DFT results

With r2SCAN+rVV10, we obtain for MoO3·H2O (Cmc2_1) a conventional cell volume of 307.2 Å³, a number of formula units Z of 4 and a volume per atom of 10.97 Å³.

With PET-OMAD-S (machine-learned potential), we obtain for In6GaSb2As5 (R3m) a cell volume (hexagonal axes) of 1224 Å³ and a number of atoms in the cell of 42.

Calculations on W5SrSi (I4/mmm) with r2SCAN yield a cell volume V (28 atoms) of 533.4 Å³.

With r2SCAN+rVV10, we obtain for BiCdAs (P3m1) a conventional cell volume (3 atoms) of 77.64 Å³ and a volume per atom of 25.88 Å³.

With PBEsol, we obtain for YScP2 (P4/mmm) a volume of the conventional unit cell (Z = 1) of 80.68 Å³.

With r2SCAN, we obtain for AgTa5 (C2/m) a cell volume V of 861.6 Å³, a number of formula units Z of 8 and a volume per atom of 17.95 Å³.

With r2SCAN, we obtain for AgPt5Si (P4/mmm) a conventional cell volume of 109.4 Å³, a number of formula units Z of 1 and a volume per atom of 15.63 Å³.

Calculations on TaAlKO3F3 (Ima2) with r2SCAN yield a cell volume V of 514.4 Å³ and a number of atoms in the cell of 36.

Calculations on TiSi (Cmmm) with PBEsol yield a volume of the unit cell (4 atoms) of 56.38 Å³.

With PET-OMat-S (machine-learned potential), we obtain for W3V3Ge2 (R32) a conventional cell volume (hexagonal axes) of 348.5 Å³ and a number of formula units Z of 3.

With r2SCAN, we obtain for CsPt2S3 (R-3m) a volume of the unit cell (hexagonal axes) of 936.0 Å³, a number of atoms in the cell of 36 and a volume per atom of 26.00 Å³.

Calculations on Ba4IrAg3 (Pm) with r2SCAN yield a unit cell volume of 268.2 Å³ and a number of atoms in the cell of 8.

Calculations on Pb2SrBa3S8 (C2) with MS0 yield a unit-cell volume of 859.0 Å³ and a number of formula units Z of 2.

With r2SCAN, we obtain for W4Mo2C3 (Cm) a volume of the conventional unit cell (Z = 2) of 224.2 Å³ and a volume per atom of 12.46 Å³.

With r2SCAN, we obtain for Al6CuPd3Fe2 (P4/mmm) a volume of the unit cell of 160.9 Å³ and a number of atoms in the cell of 12.

With rigid-ion Morse (force field), we obtain for AlFeCu2O4 (P-3m1) a volume of the conventional unit cell of 83.39 Å³ and a number of atoms in the cell of 8.